1. Ge3Se2S in Amm2, +0.8% biaxial strain in the (001) plane: vdW-DF-C09 D(E) averaged from about 0.2 eV below to about 0.2 eV above E_F 0.072 states/eV per atom
2. rock-salt cobalt(II) oxide in Fm-3m, under biaxial strain of +1.6% in the (110) plane, other dimensions fixed: LAK (remark: not the ground state) D(E) averaged from about 0.2 eV below to about 0.2 eV above E_F 1.813 states/eV per atom, mean Fermi speed 0.854 10⁵ m/s, near-E_F spin polarization -100 %, maximum site-projected spin moment 2.706 μB [measured: unstrained CoO (NaCl type, Fm-3m): ordered moment = 3.8 μB (for Co, extrapolated to 0 K)]
3. AlB2-type molybdenum diboride, (11-20) in-plane biaxial strain of +1.5%: HSE06 hybrid DFT D(E) averaged from about 0.2 eV below to about 0.2 eV above E_F 0.411 states/eV per atom, mean Fermi speed 7.574 10⁵ m/s, elastic strain energy 8.076 meV per atom, mean biaxial stress (tension positive) 9.642 GPa
4. Sr2IrPdN2 in Pmmm: optB88-vdW D(E) averaged from about 0.2 eV below to about 0.2 eV above E_F 0.370 states/eV per atom